As measured, unstrained PtNa2C6N6 (phase not stated) has a refractive index of 1.549 (single crystal, least principal value). PtNa₂C₆N₆ [P3̄1m] ((0001)-plane biaxial strain: +1%) was studied in HSE06+BSE, where its E_X (lowest bright state) equals 5.418 eV and its RI at 589 nm (incl. excitons) equals 1.696.

CuRb₄CsP₂ [P6₃/mmc] was studied in r2SCAN+rVV10, where its cell volume per atom equals 35.1 A^3/atom.

AlAuNiZr [P6̄m2] was studied in r2SCAN, where its interband contribution to ε_2 at 3 eV equals 18 and its interband contribution to ε_2 at 5 eV equals 11.

Cu on Nb's site in AgCu2NbSe4 [P-42m] (in the growth that favours it most) was studied in r2SCAN+rVV10 with HSE06 band edges, where its defect formation energy of the -2 charge state for E_F at the valence band edge equals 4.56 eV, its defect formation energy of the -3 charge state for E_F at the valence band edge equals 6.87 eV and its defect formation energy of the -4 charge state for E_F at the valence band edge equals 9.46 eV.

Within r2SCAN, Zn₂PtIr [P4/mmm] is found to have an absorption cross section per unit volume of a small sphere in water from 400 to 700 nm of 17 μm²/μm³ and an absorption cross section per unit volume of a small sphere in water from 700 to 1350 nm of 5.9 μm²/μm³.

In₄NPAs₂ [P4̄m2] was studied in PBEsol (remark: without LO-TO splitting), where its ω_max(Γ) equals 380 cm-1.

Within r2SCAN + spin-orbit coupling, free holes in Ga₃AsSe₃ [Cm] (remark: The undoped crystal's own electrons and holes change the coefficient by 10 μV/K or more up to 10¹⁸ per cm³ at 900 K, and the second set's often at heavier doping and lower temperature too. Those values hang on the gap, and on giving electrons and holes the same relaxation time. r2SCAN usually makes a gap too narrow. HSE06 gives these bands a gap of 1.31 eV) is found to have a thermoelectric power at 600 K and a carrier density of 1e+18 cm⁻³ of 653 μV/K, a thermoelectric power at 600 K and a carrier density of 1e+19 cm⁻³ of 456 μV/K, a thermoelectric power at 600 K and a carrier density of 1e+20 cm⁻³ of 258 μV/K and a thermoelectric power at 600 K and a carrier density of 1e+21 cm⁻³ of 67 μV/K.

Within r2SCAN, AuLa₂Ge₂ [C2/m] is found to have an average Bader volume per La atom of 24.1 Å³, an average Bader volume per Au atom of 26.8 Å³ and an average Bader volume per Ge atom of 25.8 Å³.

Within r2SCAN+U, AuNiAgF₆ [P3̄1c] is found to have an average Ag Bader charge of 0.96 e, an average Ni Bader charge of 1.49 e, an average Au Bader charge of 1.50 e and an average F Bader charge of -0.66 e.

Within r2SCAN, Sr2Th2GeSe3 [I4/mmm] is found to have a G-modulus of 41 GPa and a Young's modulus of elasticity of 103 GPa.

Within PET-OMat-S (machine-learned potential), the (010) surface of Hf5C4N [Immm] (4.6 Å film) is found to have a specific surface energy of 1.66 J/m².

V₃LaSr₂O₉ [C2/m] was studied in r2SCAN+U, where its electron effective mass m* equals 1.50 m₀.

PbSi₅Ge₆ [P3m1] (at 1 GPa) was studied in r2SCAN, where its cell volume per atom equals 22.5 A^3/atom.

Within HISS, Zn₄CdS₂Te₃(010) surface [Cm] (thickness t = 4.2 Å) is found to have a theoretical band gap E_g of 3.69 eV.

BeSiSb₂ [I4̄2d] was studied in r2SCAN, where its r2SCAN phonon thermal conductivity in the a direction at 300 K from Boltzmann transport theory equals 82.67 W/m-K, its phonon thermal conductivity along b at 300 K from r²SCAN Boltzmann transport calculations equals 82.67 W/m-K, its c-axis lattice thermal conductivity at 300 K from the Boltzmann transport equation with r2SCAN equals 77.19 W/m-K, its MFP below which phonons contribute 50% of κ_lat at 300 K (r²SCAN, BTE) equals 312.2 nm, its directionally averaged lattice thermal conductivity κ_l at 300 K for a monoisotopic composition (Peierls–Boltzmann equation, r2SCAN) equals 90.83 W/m-K and its 4-phonon to total scattering rate ratio τ_4ph⁻¹/τ_tot⁻¹ for heat-carrying modes at 300 K (r2SCAN) equals 18.41 %.

Within r2SCAN, Ni₄Zr₃As₄ [Pm] is found to have a G-modulus of 67.5 GPa, a Young's modulus of elasticity of 175 GPa, a ν of 0.30, a crystallographic density D_x of 7.56 g cm⁻³, a modulus of hydrostatic compression of 143 GPa and an elastic anisotropy index Aᵁ of 0.13.

Within r2SCAN, Co₉YSi₄ [I4/mcm] is found to have a cell volume per atom of 12.1 A^3/atom.

amorphous MoNi (atomic ratio Mo:Ni = 72:28) was studied in r2SCAN (remark: a learned potential made the glass), where its harmonic phonon specific heat at 100 K equals 0.179 J/(g K), its harmonic phonon specific heat at 150 K equals 0.230 J/(g K), its harmonic phonon specific heat at 200 K equals 0.254 J/(g K), its harmonic phonon specific heat at 250 K equals 0.266 J/(g K), its harmonic phonon specific heat at 300 K equals 0.274 J/(g K) and its harmonic phonon specific heat at 400 K equals 0.281 J/(g K).

A single silicon impurity atom in Al₆Fe [Cmcm] was studied in r2SCAN (remark: it replaces Al; with a chemical potential of 0.0 eV for the replaced atom), where its solution energy relative to the elemental solute equals 0.46 eV.

Within r2SCAN with the coupling to phonons, In₇Pt₃ [Im3̄m] is found to have an electronic specific heat coefficient γ calculated with r2SCAN of 6.29 mJ/(mol K²).

Within HSE06, Li₂AuHf [F4̄3m] (using the HfAuZn₂ cell parameters) is found to have a lowest zone-center optical phonon frequency (negative if imaginary) of 111.9 cm-1.

Within r2SCAN+D3(BJ)-ATM, TaLaSr₂Se₆ [R3̄] (remark: without LO-TO splitting) is found to have an ω_max(Γ) of 245 cm-1.

Pt₄Y₄Sr [C2/m] was studied in r2SCAN, where its DOS near E_F (about ±0.4 eV) equals 0.663 states/eV per atom.

Within r2SCAN, Al₂ZnCo₃ [P4/mmm] (remark: metallic, and in good metals electrons carry most of the heat) is found to have a Wiedemann–Franz estimate of κ_e at T = 300 K of 160 W/m-K, a Pugh's ductility index (B/G) of 1.28, a compressional wave velocity of 6.51 km s⁻¹, a shear-wave speed c_s of 4.03 km s⁻¹, an average sound speed v_avg of 4.45 km s⁻¹, a Debye temperature of 588 K and a minimum lattice thermal conductivity κ_min of 1.6 W/m-K.